Calculated properties

Compound; Symmetry; Case; Theory; Remark; Result
CaAl2PtPb; Fmm2; -; N12; -; electronic DOS in a window of about ±0.4 eV centered on the Fermi energy 0.332 states/eV per atom
Th2FeRuC2H2; Pmmm; double counting: fixed, bands: r2scan, kelvin: 600; r2SCAN+DMFT at 600 K with a fixed double counting, paramagnetic; -; "paramagnetic DMFT band gap 0.0 eV; largest long-lived local moment of the paramagnet along a single axis from dynamical mean-field theory 0.85 μB; largest DMFT instantaneous local moment m_inst along the spin quantisation axis 1.93 μB"
monoclinic CuZn2TeO6; P2_1/c; -; r²SCAN; -; formation energy from the elements -1.2 eV per atom
monoclinic ordered Ga0.25Al0.75N; Cm; Si_Al, 2a site, fractional coordinates 0.5, 0, 0.5, growth limit where the defect forms most readily; r2SCAN with HSE06 band edges; -; "formation energy at the VBM for charge state +1 -2.62 eV; formation energy at the VBM for charge state 0 2.21 eV"
tetragonal YTiGe; I4/mmm; -; r²SCAN; -; "square root of the per-axis mean-square displacement (MSD) of Y at 0 K 0.038 Å; square root of the per-axis mean-square displacement (MSD) of Ti at 0 K 0.045 Å; square root of the per-axis mean-square displacement (MSD) of Ge at 0 K 0.040 Å"
orthorhombic Cs2RbMgBr5; Immm; -; r2SCAN+rVV10; -; "electron effective mass along [100] 0.37 m₀; electron effective mass me* along the c direction 0.41 m₀; effective electron mass in the b direction 0.41 m₀"
monoclinic Na2PdP2O7; C2/c; -; r²SCAN; -; formation energy from the elements -2.1 eV per atom
hexagonal MgOsMo3O8; P6_3mc; temperature: 300; Boltzmann equation in PET-MAD, on a structure that the potential relaxed and DFT didn't; -; "mean phonon thermal conductivity κph at 300 K from the Peierls-Boltzmann equation with a learned interatomic potential 8.16 W/m·K; phonon thermal conductivity in the direction of highest conductivity at 300 K from Boltzmann transport calculations with an ML potential 10.03 W/m·K; κL along the lowest-κ direction at 300 K (MLIP, BTE) 4.41 W/m·K; highest-to-lowest directional ratio of lattice thermal conductivity κl at 300 K obtained by solving the BTE with a machine learning potential (MLP) 2.27; directionally averaged lattice thermal conductivity κL of the isotopically pure crystal at 300 K from the phonon BTE with an ML potential 8.34 W/m·K; MLIP-predicted mean relative line width of the phonon modes at 300 K from the Peierls-Boltzmann equation 1.11 %"
BaSrFe4O8; P-31m; (0001) surface, ending in half a plane of BaO2 over 2 Fe, from the bulk band edges; r2SCAN+U; -; surface ionisation energy 5.3 eV
DyHoNBr3; C2/m; -; r2SCAN+rVV10; 4f levels left out; "hull distance 4 meV/atom; ρ_calc 6.41 g/cm³"
tetragonal NaLi2N; I-4m2; -; WC; -; compression modulus 35 GPa
orthorhombic Li2Ca3N6; Pmma; -; r²SCAN; -; "mean atoms-in-molecules (AIM) charge on Li 0.88 e; mean atoms-in-molecules (AIM) charge on Ca 1.39 e; mean atoms-in-molecules (AIM) charge on N -0.93 e"